DFT results

* tantalum manganese silicide (TaMnSi) [P-62m, #189], no spin: PBE D_calc 10.69 g/cc, cohesion energy 6.06 eV per atom, DOS(EF) 1.04 per eV per atom
* norbergite (F2Mg3O4Si): r2SCAN D_calc 3.21 g/cc, energy relative to competing phases -5 meV/atom, cohesion energy 5.61 eV per atom [experiment: density = 3.194 g/cm³ (norbergite, 298 K, X-ray diffraction)]
* rubidium potassium palladium oxide (Rb3KPd2O4) [C2, #5]: r2SCAN D_calc 5.44 g/cc, energy relative to competing phases 4 meV/atom, cohesion energy 3.40 eV per atom
* BiClO4PSb3 [Cm, #8]: PBE D_calc 6.362 g/cc, mean nearest-neighbour distance 2.318 Å, unit-cell edge length a 12.52 Å, unit cell dimension b 3.792 Å, unit cell dimension c 7.955 Å, β angle of the conventional unit cell 103.1 degrees
* B2CsO6Ta [Cm, #8]: r2SCAN D_calc 4.89 g/cc, energy relative to competing phases -19 meV/atom, cohesion energy 6.60 eV per atom
* NaBa2O2Br [Imm2]: r2SCAN+rVV10 D_calc 4.61 g/cc, cohesion energy 4.54 eV per atom
* AlB2-type niobium diboride [P6/mmm, #191]: r2SCAN D_calc 6.86 g/cc, DOS(EF) 0.33 per eV per atom [experiment: density = 6.98 g/cm³ (hexagonal)]
* niobium osmium boride (Nb2OsB2) [P4/mnc, #128]: r2SCAN D_calc 11.06 g/cc, energy relative to competing phases 24 meV/atom, cohesion energy 7.34 eV per atom, DOS(EF) 0.45 per eV per atom
* lutetium hydride oxide [F-43m, #216]: r2SCAN+rVV10 D_calc 9.46 g/cc, energy relative to competing phases -22 meV/atom, cohesion energy 5.77 eV per atom
* Ag-Pt compound Ag3Pt [Pm-3m, #221]: PBEsol D_calc 13.38 g/cc, mean nearest-neighbour distance 2.834 Å, unit-cell edge length a 4.008 Å, average distance from Pt to its 12 nearest neighbors 2.834 Å, average distance from Ag to its 12 nearest neighbors 2.834 Å
* K3PdH5 [P4/mbm]: r2SCAN D_calc 2.43 g/cc, energy relative to competing phases 0 meV/atom, cohesion energy 2.38 eV per atom
* lithium copper silicide (LiCu2Si) [Fm-3m, #225]: r2SCAN D_calc 5.81 g/cc, energy relative to competing phases 10 meV/atom, cohesion energy 3.72 eV per atom, DOS(EF) 0.22 per eV per atom
* Bi2Br3CuO2 [Cmcm, #63]: vdW-DF3-opt2 D_calc 7.14 g/cc, energy relative to competing phases 31 meV/atom
* beryllium titanium oxide (BeTi2O3) [Amm2, #38], no spin: r2SCAN+U D_calc 4.50 g/cc, DOS(EF) 0.685 per eV per atom
* LaBiOS2 [C2/m], no spin: PBE D_calc 6.02 g/cc, cohesion energy 4.96 eV per atom
* iridium sesquisulfide [R-3c, #167]: r2SCAN D_calc 9.74 g/cc, cohesion energy 5.13 eV per atom [experiment: Ir2S3 (Pbcn): cohesive energy = 5.06 eV per atom; Ir2S3 (orthorhombic, Pbcn): density = 10.2 g/cm³ (298 K)]